DFT results

## InGaS2Se (Cmc21), -2.25% uniaxial strain along [010], other dimensions held
HSE06+D3(BJ) results
lowest zone-center optical phonon frequency (negative if imaginary): 44.95 cm-1

## BiInLaSn (Pmmm, no. 47)
r2SCAN+rVV10 results
G: 27.2 GPa
elastic modulus (E): 70.7 GPa
Poisson's ratio σ: 0.30
ρ: 8.53 g/cm^3
inverse volume compressibility: 57.9 GPa
AU: 0.44

## ordered BaMg1.5Zn0.5 (R-3m, no. 166)
DFT (PBEsol) results
mean atomic volume: 30.2 A^3/atom

## AgInS4Zn2 (I-42m, no. 121)
DFT (r2SCAN) results
bulk modulus K: 69 GPa

## C7H9N2NaO6 (P-1, no. 2)
r2SCAN+rVV10 results
C44: 17.4 GPa
C55: 5.8 GPa
C66: 7.1 GPa
C14: 3.7 GPa
C15: 1.5 GPa
C16: 0.0 GPa

## CsLuMnO3 (Cmcm, no. 63)
hybrid DFT (HSE06) results
largest sphere-integrated Mn moment magnitude: 3.81 Bohr magnetons

## FeO5PZn (Cc, no. 9)
r2SCAN+U results
c-axis hole effective mass: 0.86 mₑ
mh* along b: 5.3 mₑ
mh* (⊥ bc plane): 8.2 mₑ

## Cr4MoRu (F-43m, no. 216)
DFT (r2SCAN) results
ε2 at 3 eV excluding the intraband (Drude) term: 25
ε2 at 5 eV excluding the intraband (Drude) term: 12